DFT results

MnNiAl (P63/mmc) was studied in DFT-PBE, where its unit-cell volume equals 76.01 Å³ and its number of formula units Z equals 2.
TiZnGa (P-6m2) was studied in DFT-r2SCAN, where its conventional cell volume (Z = 1) equals 45.17 Å³.
Within DFT-r2SCAN, Gd16Bi15PO48 (R3) is found to have a volume of the conventional unit cell (hexagonal axes, 240 atoms) of 3838 Å³.
Cu2InAlSe4 (I-4) was studied in DFT-PBEsol, where its cell volume V equals 363.2 Å³ and its number of formula units Z equals 2.
Sr2MgH6 (P-3m1) was studied in PET-MAD-S 1.6+D3(BJ) (machine-learned potential), where its volume of the unit cell equals 106.6 Å³ and its number of atoms in the cell equals 9.
Within HSE06+D3(BJ), CaThBr6 (C2/m) is found to have a unit cell volume of 547.8 Å³, a number of formula units Z of 2 and a volume per atom of 34.24 Å³.
KCaCO3F (P-6m2) was studied in SevenNet-0 (machine-learned potential), where its cell volume (7 atoms) equals 104.4 Å³ and its volume per atom equals 14.92 Å³.
TaTe2 (P63/mmc) was studied in rev-vdW-DF2, where its unit cell volume equals 168.9 Å³ and its number of atoms in the cell equals 6.
ScHgAl (F-43m) was studied in SCAN, where its unit cell volume (Z = 4) equals 258.8 Å³ and its volume per atom equals 21.57 Å³.
Within DFT-r2SCAN, rhombohedral B4C is found to have a unit-cell volume (hexagonal axes) of 332.1 Å³ and a number of formula units Z of 9.
CaCu5-type LaCu5 (P6/mmm) was studied in DFT-r2SCAN, where its unit cell volume equals 93.12 Å³ and its number of formula units Z equals 1.
WMoRh2 (P4/mmm) was studied in PET-OMAD-S (machine-learned potential), where its unit cell volume equals 57.37 Å³ and its number of formula units Z equals 1.
Within DFT-r2SCAN, Cs2S (P63/mmc) is found to have a cell volume (6 atoms) of 230.4 Å³.
LaMoN3 (R3c) was studied in DFT-PBEsol, where its unit cell volume (hexagonal axes) equals 381.0 Å³ and its number of atoms in the cell equals 30.
TiTaNbN3 (Imm2) was studied in PET-OMat-S (machine-learned potential), where its unit cell volume (12 atoms) equals 126.2 Å³.
Within N12, La3FeSb (P4mm) is found to have a volume of the conventional unit cell (5 atoms) of 137.0 Å³.
Within DFT-r2SCAN, YSc5Al3 (P63/mcm) is found to have a volume of the unit cell (Z = 2) of 399.8 Å³.
Cs2Pd3Se4 (Fmmm) was studied in rev-vdW-DF2, where its unit-cell volume equals 1049 Å³, its number of atoms in the cell equals 36 and its volume per atom equals 29.13 Å³.
Within PET-OMat-S (machine-learned potential), FeIr2Ga4 (C2/m) is found to have a conventional cell volume (14 atoms) of 213.2 Å³ and a volume per atom of 15.23 Å³.
K2CsOI (P4/mmm) was studied in BLYP, where its cell volume (5 atoms) equals 187.3 Å³ and its volume per atom equals 37.45 Å³.
C9H6FNO3Se (P-1) was studied in HSE06+D3, where its unit cell volume (Z = 2) equals 467.3 Å³.
Within RPBE, C14 ZrAl2 is found to have a volume of the conventional unit cell of 217.1 Å³, a number of atoms in the cell of 12 and a volume per atom of 18.09 Å³.
Within DFT-HSE06, CoFe3O6 (R3) is found to have a cell volume V (hexagonal axes, 30 atoms) of 289.2 Å³.
CaAl2HfO6 (Imm2) was studied in PET-OMat-S (machine-learned potential), where its unit cell volume (20 atoms) equals 203.8 Å³.